Computed values

Crystal & Space group & Functional & Result \\
\hline
rhombohedral NiTi$_{3}$V$_{2}$(PO$_{4}$)$_{6}$ & R3 & r2SCAN+U & elastic stiffness C15 -1.7 GPa \\
cubic TaNb & Pm$\bar{3}$m & r2SCAN & elastic stiffness C11 265 GPa; elastic stiffness C12 151 GPa; elastic stiffness C44 45.0 GPa \\
orthorhombic ZrAgInSn & Pmmm & r2SCAN & elastic stiffness C44 56.8 GPa; elastic stiffness C55 29.6 GPa; elastic stiffness C66 40.2 GPa \\
BaPd3Ge & Imma & r2SCAN & elastic stiffness C11 119 GPa; elastic stiffness C12 54.2 GPa; elastic stiffness C13 80.7 GPa; elastic stiffness C22 115 GPa; elastic stiffness C23 79.1 GPa; elastic stiffness C33 119 GPa \\
Bi2NiPdO6 & P21/c & r2SCAN+U & elastic stiffness C44 76.3 GPa; elastic stiffness C55 62.7 GPa; elastic stiffness C66 59.2 GPa; elastic stiffness C15 -18.0 GPa; elastic stiffness C25 -4.2 GPa; elastic stiffness C35 -3.7 GPa \\
triclinic AgCu$_{3}$In$_{4}$Te$_{8}$ & P1 & r2SCAN+rVV10 & elastic stiffness C45 0.1 GPa; elastic stiffness C46 -0.1 GPa; elastic stiffness C56 -0.2 GPa \\
Ru2CrSi & Fm-3m & r2SCAN & elastic stiffness C11 483 GPa; elastic stiffness C12 167 GPa; elastic stiffness C44 172 GPa \\
monoclinic LiEu$_{2}$IrO$_{6}$ & P2$_{1}$/c & r2SCAN & elastic stiffness C46 3.8 GPa \\
Ca2Ni16Zn & R3m & r2SCAN & elastic stiffness C11 256 GPa; elastic stiffness C12 98.2 GPa; elastic stiffness C13 91.1 GPa; elastic stiffness C33 286 GPa; elastic stiffness C44 73.1 GPa; elastic stiffness C14 -3.3 GPa \\
orthorhombic KEuPS$_{4}$ & Pnma & r2SCAN+rVV10 & elastic stiffness C11 40.6 GPa; elastic stiffness C12 12.7 GPa; elastic stiffness C13 18.9 GPa; elastic stiffness C22 59.9 GPa; elastic stiffness C23 12.6 GPa; elastic stiffness C33 29.4 GPa \\
trigonal Ba$_{3}$Bi$_{2}$ScO$_{9}$ & P$\bar{3}$m1 & r2SCAN & elastic stiffness C11 234 GPa; elastic stiffness C12 76.6 GPa; elastic stiffness C13 81.8 GPa; elastic stiffness C33 229 GPa; elastic stiffness C44 84.5 GPa; elastic stiffness C14 -7.0 GPa \\
orthorhombic chromium disilicide (CrSi$_{2}$) & Fddd & r2SCAN & elastic stiffness C11 498 GPa; elastic stiffness C12 58.0 GPa; elastic stiffness C13 134 GPa; elastic stiffness C22 368 GPa; elastic stiffness C23 171 GPa; elastic stiffness C33 364 GPa \\
Mg3Rh4B2 & P2/m & r2SCAN & elastic stiffness C44 62.3 GPa; elastic stiffness C55 83.6 GPa; elastic stiffness C66 61.6 GPa; elastic stiffness C15 19.5 GPa; elastic stiffness C25 -2.6 GPa; elastic stiffness C35 5.1 GPa \\
rhombohedral MnSc$_{6}$O$_{12}$ & R$\bar{3}$ & r2SCAN+U & elastic stiffness C11 309 GPa; elastic stiffness C12 138 GPa; elastic stiffness C13 128 GPa; elastic stiffness C33 293 GPa; elastic stiffness C44 103 GPa; elastic stiffness C14 -3.5 GPa \\
monoclinic LuFe$_{2}$O$_{4}$ & Pm & r2SCAN+U & elastic stiffness C44 100 GPa; elastic stiffness C55 80.5 GPa; elastic stiffness C66 66.7 GPa; elastic stiffness C15 -4.8 GPa; elastic stiffness C25 1.7 GPa; elastic stiffness C35 -3.8 GPa \\
tetragonal Al$_{4}$Si & I4/m & r2SCAN & elastic stiffness C11 124 GPa; elastic stiffness C12 61.5 GPa; elastic stiffness C13 85.7 GPa; elastic stiffness C33 110 GPa; elastic stiffness C44 37.2 GPa; elastic stiffness C66 35.2 GPa \\